Calculations on guanine (C5H5N5O) with r²SCAN+rVV10 yield a m_h at 3° to the (001) plane normal of 1.8 m₀, a hole mass along the b-axis of 7.5 m₀ and a m_h* (3° from a) of 11 m₀.

Calculations on CuCoCrF6 in P-31c with r²SCAN+U yield a valence-band hole effective mass within the ab plane of 16 m₀ and a c-axis hole effective mass of 9.3 m₀.

With r2SCAN, we obtain for SnBe2GeAs4 in I-4, no. 82 a valence-band hole effective mass within the ab plane of 0.28 m₀ and a c-axis hole effective mass of 0.36 m₀.

With r2SCAN, we obtain for Cu2HfTe2S in C2/m a hole mass along the b-axis of 0.14 m₀, a m_h at 3° to the (001) plane normal of 1.2 m₀ and a m_h* (3° from a) of 2.3 m₀.

With r²SCAN+rVV10, we obtain for Rb2SeI2Br4 in I4/m, no. 87 a valence-band hole effective mass within the ab plane of 2.0 m₀ and a c-axis hole effective mass of 0.65 m₀.

With r²SCAN+U+rVV10, we obtain for Mn2AgNaBr6 in R3, no. 146 a valence-band hole effective mass within the ab plane of 3.1 m₀ and a c-axis hole effective mass of 2.8 m₀.

Calculations on CdPbGe2Cl8 in P-1, no. 2 with r²SCAN+rVV10 yield an effective mass of holes in a direction inclined at 14° to [111] of 1.1 m₀, an effective mass of holes in a direction inclined at 14° to [01−1] of 2.0 m₀ and a m_h* (20° from a) of 4.7 m₀.

Calculations on Ca2PuO4 in Pbam with r2SCAN yield a hole mass along the b-axis of 6.7 m₀ and an effective hole mass parallel to a of 40 m₀.

With r²SCAN+rVV10, we obtain for PuTl2O2Cl4 in C2/m, no. 12 a m_h* (8° from a) of 1.2 m₀, a m_h at 8° to the (001) plane normal of 2.4 m₀ and a hole mass along the b-axis of 4.1 m₀.

With r2SCAN, we obtain for Li2AgF6 in P42/mnm a valence-band hole effective mass within the ab plane of 1.9 m₀.

With r2SCAN, we obtain for TbHP4O12 in P2_1/c, no. 14 a m_h at 5° to the (001) plane normal of 34 m₀.

Calculations on C14H17N3O3 in P-1 with r²SCAN+rVV10 yield an effective mass of holes in a direction inclined at 8° to [01−1] of 1.7 m₀ and an effective mass of holes in a direction inclined at 13° to [011] of 8.6 m₀.

With r²SCAN+U, we obtain for InMnBiO6 in P-31c, no. 163 a valence-band hole effective mass within the ab plane of 11 m₀ and a c-axis hole effective mass of 4.3 m₀.

With r2SCAN, we obtain for W5Zn4CuBa10O30 in C2/m, no. 12 a hole mass along the b-axis of 15 m₀ and a m_h at 17° to the (001) plane normal of 21 m₀.

Calculations on AuAsP2O8 in C2/m with r2SCAN yield a hole mass along the b-axis of 4.7 m₀ and an effective mass of holes in a direction inclined at 3° to [101] of 7.9 m₀.

With r²SCAN+rVV10, we obtain for Pb6MoO6(BO3)2 in Cmcm an effective hole mass parallel to a of 0.59 m₀, a c-axis hole effective mass of 1.1 m₀ and a hole mass along the b-axis of 2.6 m₀.